Calculated properties

r²SCAN gives Ag2AuSn2 [P-1, no. 2] a 44 component of the elastic stiffness tensor in Voigt notation of 21.0 GPa, a 55 component of the elastic stiffness tensor in Voigt notation of 10.1 GPa, a 66 component of the elastic stiffness tensor in Voigt notation of 12.2 GPa, a 14 component of the elastic stiffness tensor in Voigt notation of 4.5 GPa, a 15 component of the elastic stiffness tensor in Voigt notation of 0.0 GPa and a 16 component of the elastic stiffness tensor in Voigt notation of 0.0 GPa. r²SCAN gives NaVO2F2 [P21] a 46 component of the elastic stiffness tensor in Voigt notation of 1.4 GPa. r2SCAN+rVV10 predicts that Ca(H2PO2)2 [C2/c] has a 46 component of the elastic stiffness tensor in Voigt notation of -3.0 GPa. r²SCAN predicts that CoFeNb4 [I422, no. 97] has a 11 component of the elastic stiffness tensor in Voigt notation of 257 GPa, a 12 component of the elastic stiffness tensor in Voigt notation of 115 GPa, a 13 component of the elastic stiffness tensor in Voigt notation of 154 GPa, a 33 component of the elastic stiffness tensor in Voigt notation of 288 GPa, a 44 component of the elastic stiffness tensor in Voigt notation of 46.1 GPa and a 66 component of the elastic stiffness tensor in Voigt notation of 51.2 GPa. r²SCAN gives Ag2BaGeSn [I4mm, no. 107] a 11 component of the elastic stiffness tensor in Voigt notation of 103 GPa, a 12 component of the elastic stiffness tensor in Voigt notation of 25.7 GPa, a 13 component of the elastic stiffness tensor in Voigt notation of 44.7 GPa, a 33 component of the elastic stiffness tensor in Voigt notation of 92.0 GPa, a 44 component of the elastic stiffness tensor in Voigt notation of 32.2 GPa and a 66 component of the elastic stiffness tensor in Voigt notation of 23.8 GPa. r2SCAN+U gives CsCoF3 [C2/m] a 46 component of the elastic stiffness tensor in Voigt notation of 0.6 GPa. r2SCAN+rVV10 and r2SCAN gives GeIn2Li2Se6 [Cc, no. 9] a 44 component of the elastic stiffness tensor in Voigt notation of 14.2 GPa, a 55 component of the elastic stiffness tensor in Voigt notation of 17.6 GPa, a 66 component of the elastic stiffness tensor in Voigt notation of 17.2 GPa, a 15 component of the elastic stiffness tensor in Voigt notation of -3.9 GPa, a 25 component of the elastic stiffness tensor in Voigt notation of -1.9 GPa and a 35 component of the elastic stiffness tensor in Voigt notation of -2.9 GPa. r2SCAN+rVV10 gives OsC6N4H8Cl4 [P-1, no. 2] a 11 component of the elastic stiffness tensor in Voigt notation of 29.0 GPa, a 12 component of the elastic stiffness tensor in Voigt notation of 9.2 GPa, a 13 component of the elastic stiffness tensor in Voigt notation of 15.3 GPa, a 22 component of the elastic stiffness tensor in Voigt notation of 19.7 GPa, a 23 component of the elastic stiffness tensor in Voigt notation of 12.9 GPa and a 33 component of the elastic stiffness tensor in Voigt notation of 32.5 GPa. r²SCAN predicts that Mg5Pt6Y [P2/m, no. 10] has a 11 component of the elastic stiffness tensor in Voigt notation of 213 GPa, a 12 component of the elastic stiffness tensor in Voigt notation of 101 GPa, a 13 component of the elastic stiffness tensor in Voigt notation of 77.2 GPa, a 22 component of the elastic stiffness tensor in Voigt notation of 201 GPa, a 23 component of the elastic stiffness tensor in Voigt notation of 89.9 GPa and a 33 component of the elastic stiffness tensor in Voigt notation of 227 GPa. r²SCAN gives Ca2LaNbO6 [P2_1/c, no. 14] a 44 component of the elastic stiffness tensor in Voigt notation of 57.0 GPa, a 55 component of the elastic stiffness tensor in Voigt notation of 63.3 GPa, a 66 component of the elastic stiffness tensor in Voigt notation of 60.7 GPa, a 15 component of the elastic stiffness tensor in Voigt notation of 4.0 GPa, a 25 component of the elastic stiffness tensor in Voigt notation of 20.0 GPa and a 35 component of the elastic stiffness tensor in Voigt notation of -18.6 GPa. r2SCAN+rVV10 gives AgPdTe4 [C2/m, no. 12] a 44 component of the elastic stiffness tensor in Voigt notation of 12.4 GPa, a 55 component of the elastic stiffness tensor in Voigt notation of 18.5 GPa, a 66 component of the elastic stiffness tensor in Voigt notation of 40.4 GPa, a 15 component of the elastic stiffness tensor in Voigt notation of -1.7 GPa, a 25 component of the elastic stiffness tensor in Voigt notation of -0.2 GPa and a 35 component of the elastic stiffness tensor in Voigt notation of -0.4 GPa. r2SCAN+rVV10 predicts that C12H9BrClN3O3 [Cc] has a 11 component of the elastic stiffness tensor in Voigt notation of 31.6 GPa, a 12 component of the elastic stiffness tensor in Voigt notation of 6.4 GPa, a 13 component of the elastic stiffness tensor in Voigt notation of 9.6 GPa, a 22 component of the elastic stiffness tensor in Voigt notation of 23.4 GPa, a 23 component of the elastic stiffness tensor in Voigt notation of 12.3 GPa and a 33 component of the elastic stiffness tensor in Voigt notation of 20.7 GPa. r²SCAN gives Cu2Ag2AuZn2 [C2/m] a 11 component of the elastic stiffness tensor in Voigt notation of 149 GPa, a 12 component of the elastic stiffness tensor in Voigt notation of 116 GPa, a 13 component of the elastic stiffness tensor in Voigt notation of 91.4 GPa, a 22 component of the elastic stiffness tensor in Voigt notation of 156 GPa, a 23 component of the elastic stiffness tensor in Voigt notation of 119 GPa and a 33 component of the elastic stiffness tensor in Voigt notation of 168 GPa. r²SCAN gives O5SrTeZn [C2/c, no. 15] (remark: elastically unstable) a 11 component of the elastic stiffness tensor in Voigt notation of 139 GPa, a 12 component of the elastic stiffness tensor in Voigt notation of 67.9 GPa, a 13 component of the elastic stiffness tensor in Voigt notation of 74.5 GPa, a 22 component of the elastic stiffness tensor in Voigt notation of 210 GPa, a 23 component of the elastic stiffness tensor in Voigt notation of 86.3 GPa and a 33 component of the elastic stiffness tensor in Voigt notation of 220 GPa. r²SCAN gives IrSi2Y [Cmcm, no. 63] a 11 component of the elastic stiffness tensor in Voigt notation of 175 GPa, a 12 component of the elastic stiffness tensor in Voigt notation of 100 GPa, a 13 component of the elastic stiffness tensor in Voigt notation of 103 GPa, a 22 component of the elastic stiffness tensor in Voigt notation of 243 GPa, a 23 component of the elastic stiffness tensor in Voigt notation of 141 GPa and a 33 component of the elastic stiffness tensor in Voigt notation of 195 GPa. r2SCAN+U predicts that CrO4RhZn [Imma, no. 74] has a 44 component of the elastic stiffness tensor in Voigt notation of 73.9 GPa, a 55 component of the elastic stiffness tensor in Voigt notation of 71.2 GPa and a 66 component of the elastic stiffness tensor in Voigt notation of 56.7 GPa. r²SCAN gives PtSiV [Pnma, no. 62] a 44 component of the elastic stiffness tensor in Voigt notation of 105 GPa, a 55 component of the elastic stiffness tensor in Voigt notation of 108 GPa and a 66 component of the elastic stiffness tensor in Voigt notation of 115 GPa. r2SCAN+rVV10 predicts that wurtzite indium(III) phosphide has a 11 component of the elastic stiffness tensor in Voigt notation of 119 GPa, a 12 component of the elastic stiffness tensor in Voigt notation of 52.1 GPa, a 13 component of the elastic stiffness tensor in Voigt notation of 38.6 GPa, a 33 component of the elastic stiffness tensor in Voigt notation of 138 GPa and a 44 component of the elastic stiffness tensor in Voigt notation of 27.6 GPa. r²SCAN predicts that GaHf4Si3 [Pmm2, no. 25] has a 44 component of the elastic stiffness tensor in Voigt notation of 72.8 GPa, a 55 component of the elastic stiffness tensor in Voigt notation of 86.4 GPa and a 66 component of the elastic stiffness tensor in Voigt notation of 159 GPa. r2SCAN+rVV10 predicts that Ag2CdS2Se2Sn [Fmm2, no. 42] has a 44 component of the elastic stiffness tensor in Voigt notation of 13.0 GPa, a 55 component of the elastic stiffness tensor in Voigt notation of 18.4 GPa and a 66 component of the elastic stiffness tensor in Voigt notation of 6.0 GPa. r2SCAN+rVV10 gives C20H18N4NiO6 [P-1, no. 2] a 24 component of the elastic stiffness tensor in Voigt notation of -2.7 GPa, a 25 component of the elastic stiffness tensor in Voigt notation of 0.7 GPa, a 26 component of the elastic stiffness tensor in Voigt notation of 20.9 GPa, a 34 component of the elastic stiffness tensor in Voigt notation of -3.0 GPa, a 35 component of the elastic stiffness tensor in Voigt notation of 3.0 GPa and a 36 component of the elastic stiffness tensor in Voigt notation of -3.4 GPa. r²SCAN predicts that Ge2RhZr2 [C2/m, no. 12] has a 46 component of the elastic stiffness tensor in Voigt notation of 3.4 GPa. r2SCAN+rVV10 gives Bi2ClInS4 [C2/m, no. 12] a 46 component of the elastic stiffness tensor in Voigt notation of 2.9 GPa. r2SCAN+rVV10 predicts that As3OSr3Ta [Pnma, no. 62] has a 44 component of the elastic stiffness tensor in Voigt notation of 13.8 GPa, a 55 component of the elastic stiffness tensor in Voigt notation of 20.6 GPa and a 66 component of the elastic stiffness tensor in Voigt notation of 19.4 GPa.